We ran HISS on the (110) surface of HfIrCoAl (F-43m) (4.3 Å film) (remark: doubtful) and found that its work function Φ is 3.98 eV.
When CuCaSrGeSi<sub>2</sub>(0 1 0) (Fmmm, no. 69) (outermost layer Sr<sub>0.5</sub>Ca (out of SrCa), subsurface CuGeSi<sub>2</sub>) is calculated with r2SCAN, the work function Φ is 2.89 eV.
When the (001) surface of Y2Sc3Rh2 (C2/m) (ending in Sc over Rh) is calculated with r2SCAN, the work function Φ is 2.99 eV.
We ran r2SCAN on Cu<sub>4</sub>Zr<sub>3</sub>Si<sub>4</sub>(0 0 1) (Immm, no. 71) (outermost layer half a plane of Zr, subsurface 2 Cu) and found that its work function Φ is 4.02 eV.
We ran r2SCAN on Rh<sub>5</sub>Eu<sub>2</sub>B<sub>4</sub>(0 1 0) (Fmmm, no. 69) (outermost layer half a plane of Eu<sub>2</sub>Rh, subsurface 2 B) and found that its work function Φ is 2.84 eV.
When Nb<sub>2</sub>Ta<sub>8</sub>Zr(0 0 1) (C2/m, no. 12) (14.3 Å slab) is calculated with PBEsol, the work function Φ is 3.89 eV.
We ran r2SCAN+rVV10 on AlCoRhRu(11-20) (P3m1, no. 156) (5.4 Å slab) and found that its work function Φ is 4.39 eV.
When the (001) surface of NdCo2B2 (I4/mmm) (ending in Nd over B) is calculated with r2SCAN, the work function Φ is 3.08 eV.
When RhZr(0 2 1) (Cmcm, no. 63) (outermost layer RhZr, subsurface Zr) is calculated with r2SCAN, the work function Φ is 3.58 eV.
We ran r2SCAN+rVV10 on the (201) surface of Sb5Se5S2 (C2/m) and found that its work function Φ is 4.28 eV.
We ran WC on the (110) surface of In8Sn3 (C2/m) (13.0 Å film) and found that its work function Φ is 3.80 eV.
When ZnHfMg(1 0 0) (P4/nmm, no. 129) (8.0 Å slab) is calculated with r2SCAN+SOC, the work function Φ is 3.50 eV.